Calculated properties

Within r2SCAN+rVV10, a (001)-oriented surface of TbBi2O4Cl (P4/mmm, #123) (remark: 4f levels left out) is found to have a surface χ (semilocal DFT) of 5.21 eV and a surface semi-local DFT ionization potential (IP) of 7.00 eV.

The (110) surface of Ba2In2O5 (Ima2) was studied in r2SCAN+rVV10 (remark: about 1.6 eV more on a face of like energy), where its surface χ (semilocal DFT) equals 2.54 eV and its surface semi-local DFT ionization potential (IP) equals 3.88 eV.

Within r2SCAN+rVV10, a (100)-oriented surface of normal spinel magnesium thioindate is found to have a surface χ (semilocal DFT) of 4.41 eV and a surface semi-local DFT ionization potential (IP) of 6.58 eV.

A (101)-oriented surface of K2HoF5 (Pnma, #62) was studied in r2SCAN+rVV10 (remark: 4f levels left out), where its surface χ (semilocal DFT) equals -0.31 eV and its surface semi-local DFT ionization potential (IP) equals 7.59 eV.

Within r2SCAN+rVV10, a (100)-oriented surface of ordered Mg0.25Hg0.75Te (P-43m, #215) is found to have a surface χ (semilocal DFT) of 4.83 eV and a surface semi-local DFT ionization potential (IP) of 5.21 eV.